Calculated properties

CaO₆SrTi₂ (Ama2, No. 40) / r²SCAN+rVV10 / mean atomic volume: 11.5 Å3/atom
Cl₂HfO₅ (C222, No. 21) / r²SCAN / high-frequency dielectric constant: 3.03 / lowest zone-center optical phonon frequency: -64 cm^-1 / highest zone-centre phonon wavenumber with the longitudinal-optical (LO) correction: 897 cm^-1
CdF₄Li₂ (Cmmm, No. 65) / r²SCAN / magnetization M: 0.00 μB per atom
Bi₂O₆PbTe (Cmc2₁, No. 36) / r²SCAN / volumetric mass density: 8.76 g/cm^3 / atomisation energy per atom: 3.91 eV/atom